First-principles data

When Al2In (space group Pmmn) is calculated with mBEEF, the formation energy per atom is 0.13 eV per atom.
When Cr3Ni7 (space group C2/m) is calculated with r²SCAN, the formation energy per atom is 0.03 eV per atom.